First-principles data

When tetragonal LaRhNiSnSb (P4/nmm) is calculated with rMS-RPBEl, the average DOS within approximately ±0.2 eV of the Fermi level is 0.593 states/eV per atom.

We ran PBEsol+D3(BJ) on rhombohedral AgAlF6 (R-3) (remark: doubtful: a missing or small moment may come from starting with too little spin, or none) and found that its average DOS within approximately ±0.2 eV of the Fermi level is 1.313 states/eV per atom.

We ran vdW-DF3-opt1 on tetragonal BaZnAlSi2 (I-4m2) and found that its average DOS within approximately ±0.2 eV of the Fermi level is 0.405 states/eV per atom.

When rhombohedral VFe2Ni (R-3m) is calculated with DFT-r2SCAN (remark: doubtful), the average DOS within approximately ±0.2 eV of the Fermi level is 0.962 states/eV per atom, the avg. Fermi velocity vF is 2.828 10⁵ m/s, the near-EF spin polarization is -42.68 % and the largest atomic spin magnetic moment is 2.817 μB.

We ran DFT-HSE06 on orthorhombic BaSc2Zn2 (Cmmm) and found that its average DOS within approximately ±0.2 eV of the Fermi level is 0.910 states/eV per atom.

We ran N12-SX on tetragonal Pt5AlP (P4/mmm) and found that its average DOS within approximately ±0.2 eV of the Fermi level is 0.102 states/eV per atom.

We ran DFT-HSE06 on the (10-10) surface of hexagonal La6In2Al (P-62m) (slab thickness = 7.3 Å) and found that its average DOS within approximately ±0.2 eV of the Fermi level is 1.151 states/eV per atom.

When tetragonal Rb2Sc2P2S (I4/mmm) is calculated with LAK, the average DOS within approximately ±0.2 eV of the Fermi level is 0.246 states/eV per atom.

We ran DFT-HSE06 on orthorhombic Sc4As3S (Cmmm) ((001)-plane biaxial strain: -1%) and found that its average DOS within approximately ±0.2 eV of the Fermi level is 0.202 states/eV per atom, its strain energy per atom is 2.536 meV per atom and its half-trace of the in-plane stress tensor (compression negative) is -2.093 GPa.

When hexagonal HfNb2 (P-62m) is calculated with DFT (LDA), the average DOS within approximately ±0.2 eV of the Fermi level is 1.489 states/eV per atom.

We ran WC on Sn2C (Fm-3m) and found that its average DOS within approximately ±0.2 eV of the Fermi level is 0.283 states/eV per atom and its avg. Fermi velocity vF is 7.544 10⁵ m/s.

When YPd5Te (P4/mmm) is calculated with DFT-r2SCAN, the average DOS within approximately ±0.2 eV of the Fermi level is 0.372 states/eV per atom.

When monoclinic PdAuCu3 (C2/c) ([010]–[100] shear strain: +3%) is calculated with DFT-r2SCAN, the average DOS within approximately ±0.2 eV of the Fermi level is 0.290 states/eV per atom, the strain energy per atom is 2.553 meV per atom and the tangential stress is 2.033 GPa.

When monoclinic Pd3Sb4 (C2/m) (under 7.5 GPa pressure) is calculated with DFT-PBEsol, the average DOS within approximately ±0.2 eV of the Fermi level is 0.410 states/eV per atom.

We ran r2SCAN-L on cubic PdAl2 (Fm-3m) ((110)-plane biaxial strain: -1%) and found that its average DOS within approximately ±0.2 eV of the Fermi level is 0.389 states/eV per atom, its avg. Fermi velocity vF is 10.45 10⁵ m/s, its strain energy per atom is 1.462 meV per atom and its half-trace of the in-plane stress tensor (compression negative) is -1.456 GPa.

We ran DFT-HSE06 on tetragonal HfGeTe (P4/nmm) and found that its average DOS within approximately ±0.2 eV of the Fermi level is 0.141 states/eV per atom.

We ran DFT-r2SCAN on orthorhombic Au3Ag4 (Immm) (uniaxially strained by +3.6% along [010]) and found that its average DOS within approximately ±0.2 eV of the Fermi level is 0.234 states/eV per atom, its strain energy per atom is 4.130 meV per atom and its uniaxial stress σ (positive in tension) is 2.184 GPa.

When the (100) surface of YPt5Al2 (I4/mmm) (6.1 Å film) is calculated with r2SCAN+SOC (remark: doubtful), the average DOS within approximately ±0.2 eV of the Fermi level is 0.343 states/eV per atom.

We ran DFT-r2SCAN on Ta2HfSiC4 (P3m1) (on the lattice of Ta2TiSiC4) and found that its average DOS within approximately ±0.2 eV of the Fermi level is 0.411 states/eV per atom, its isotropic shear modulus μ (Hill approximation) is 55.50 GPa, its E_Hill is 154.4 GPa, its elastic modulus C11 is 350.6 GPa, its elastic modulus C12 is 170.1 GPa and its elastic modulus C13 is 209.7 GPa.

When AuAg6 (R-3m) is calculated with r2SCAN+D3(BJ), the average DOS within approximately ±0.2 eV of the Fermi level is 0.268 states/eV per atom.

We ran HSEsol on the (110) surface of Pd2Ag2Al (I4/mmm) (4.1 Å film) (remark: doubtful) and found that its average DOS within approximately ±0.2 eV of the Fermi level is 0.301 states/eV per atom.

We ran HISS+SOC on cubic Sc3AlO (Pm-3m) (in the unit cell of Sc3GaO) and found that its average DOS within approximately ±0.2 eV of the Fermi level is 0.552 states/eV per atom.

When tetragonal Ca2Au4GaGe3 (P-4m2) is calculated with PBEsol+SOC, the average DOS within approximately ±0.2 eV of the Fermi level is 0.399 states/eV per atom.

When Y3Co2Ga (P4/mmm) (-0.75% biaxial strain in the (001) plane) is calculated with r2SCAN+rVV10, the average DOS within approximately ±0.2 eV of the Fermi level is 0.491 states/eV per atom, the near-EF spin polarization is -3.45 % and the largest atomic spin magnetic moment is 1.506 μB.